Ba2Cu2Cm2Ti2O11 [P4/mmm] by r²SCAN => magnitude of the Cu spin magnetic moment with spin-orbit coupling 0.49 μB
Sc2Ti2CBi2 [I4/mmm] by r²SCAN => magnitude of the Ti spin magnetic moment with spin-orbit coupling 0.57 μB
CoSc6I10 [P-1] by r2SCAN+rVV10 => magnitude of the Co spin magnetic moment with spin-orbit coupling 0.33 μB, total spin magnetic moment with spin-orbit coupling 1.00 μB per formula unit
Tl4AgZn3F12 [Im-3m] by r²SCAN => magnitude of the Ag spin magnetic moment with spin-orbit coupling 0.53 μB
PuRhH4 [Cmcm] by r²SCAN => magnitude of the Pu spin magnetic moment with spin-orbit coupling 4.34 μB, total spin magnetic moment with spin-orbit coupling 5.32 μB per formula unit
Ti6IrPt [Pm-3] by r²SCAN => magnitude of the Ti spin magnetic moment with spin-orbit coupling 0.34 μB, total spin magnetic moment with spin-orbit coupling 0.70 μB per formula unit
Ba2ScPuO6 [Fm-3m] by r²SCAN => magnitude of the Pu spin magnetic moment with spin-orbit coupling 2.61 μB, total spin magnetic moment with spin-orbit coupling 2.86 μB per formula unit
Ca2NpVO6 [P2_1/c] by r²SCAN => magnitude of the Np spin magnetic moment with spin-orbit coupling 1.84 μB, magnitude of the V spin magnetic moment with spin-orbit coupling 1.39 μB, total spin magnetic moment with spin-orbit coupling 3.88 μB per formula unit
TlBaCeBr6 [P-31c] by r2SCAN+U => magnitude of the Ce spin magnetic moment with spin-orbit coupling 1.00 μB, total spin magnetic moment with spin-orbit coupling 0.99 μB per formula unit
Gd5O4(TeO3)2Cl3 [C2/m] by r²SCAN => magnitude of the Gd spin magnetic moment with spin-orbit coupling 6.82 μB
V4Ir5Al [P4/mmm] by r²SCAN => magnitude of the V spin magnetic moment with spin-orbit coupling 0.72 μB
TaFeNi [Imma] by r²SCAN => magnitude of the Fe spin magnetic moment with spin-orbit coupling 2.41 μB
Na3ScNp2S6 [C2/m] by r²SCAN => magnitude of the Np spin magnetic moment with spin-orbit coupling 3.46 μB, total spin magnetic moment with spin-orbit coupling 7.73 μB per formula unit
Ta3MoS6 [P6_322] by r²SCAN => magnitude of the Mo spin magnetic moment with spin-orbit coupling 0.65 μB
NaTlFeCl5 [C2/c] by r2SCAN+U+rVV10 => magnitude of the Fe spin magnetic moment with spin-orbit coupling 3.90 μB
GdSb3O9 [P2_1/m] by r²SCAN => magnitude of the Gd spin magnetic moment with spin-orbit coupling 6.86 μB